DFT results

When Th<sub>2</sub>O<sub>2</sub>Te in I4/mmm is calculated with r²SCAN, the unit cell volume is 207.9 Å³, the number of formula units Z is 2 and the volume per atom is 20.79 Å³.
We ran GGA-PBE on V<sub>2</sub>N in I4<sub>1</sub>/amd and found that its cell volume is 129.6 Å³ and its number of atoms in the cell is 12.
We ran MACE-MPA-0 (machine-learned potential) on Li<sub>6</sub>CuCl<sub>8</sub> in Fm-3m and found that its unit-cell volume (Z = 4) is 1103 Å³.
We ran r²SCAN on Zr<sub>5</sub>FeAu<sub>2</sub> in Pbam and found that its unit cell volume is 326.7 Å³, its number of atoms in the cell is 16 and its volume per atom is 20.42 Å³.
We ran sX-LDA on H<sub>2</sub>Zn<sub>2</sub>O<sub>3</sub> in P-3m1 and found that its volume of the unit cell is 57.52 Å³ and its number of formula units Z is 1.
We ran PET-MAD-S 1.6 (machine-learned potential) on ferroelectric LiNbO<sub>3</sub> in R3c and found that its unit-cell volume (hexagonal axes) is 316.1 Å³, its number of atoms in the cell is 30 and its volume per atom is 10.54 Å³.
We ran EAM (force field) on Pt<sub>2</sub>Cu<sub>3</sub>Al<sub>2</sub> in R3m (remark: doubtful: it relaxed to a cell whose proportions differ from the given one's by over 8%) and found that its cell volume V (hexagonal axes) is 288.2 Å³, its number of atoms in the cell is 21 and its volume per atom is 13.72 Å³.
We ran r²SCAN on Si3BN5 in P63/mmc and found that its cell volume is 175.0 Å³ and its number of formula units Z is 2.
When Pt<sub>3</sub>Au in P4/mmm is calculated with r²SCAN, the cell volume V (4 atoms) is 63.26 Å³.
We ran GGA-PBEsol on TaAuZn<sub>4</sub> in P6/mmm and found that its unit cell volume (Z = 1) is 89.36 Å³.
We ran PET-OMAD-S+D3(BJ) (machine-learned potential) on C<sub>20</sub>H<sub>8</sub>N<sub>2</sub>S<sub>4</sub> in P2<sub>1</sub> and found that its unit-cell volume is 768.6 Å³ and its number of formula units Z is 2.
When ordered Sn<sub>0.25</sub>Ge<sub>0.25</sub>Si<sub>0.5</sub>O<sub>2</sub> in Cmm2 is calculated with MACE-MPA-0+D3(BJ) (machine-learned potential), the conventional cell volume (24 atoms) is 224.7 Å³ and the volume per atom is 9.363 Å³.
When CsCl-type HgMn is calculated with RPBE, the unit cell volume is 36.91 Å³ and the number of formula units Z is 1.
When SrIr<sub>3</sub>Ga<sub>4</sub> in P4/mmm is calculated with r²SCAN, the unit-cell volume (8 atoms) is 147.0 Å³.
We ran GGA-PBEsol on Sc2AlIn3N6 in P31m and found that its cell volume V is 169.4 Å³ and its number of formula units Z is 1.
When CuHg<sub>2</sub>GaSe<sub>4</sub> in I-42m is calculated with r²SCAN, the volume of the unit cell is 408.4 Å³ and the number of atoms in the cell is 16.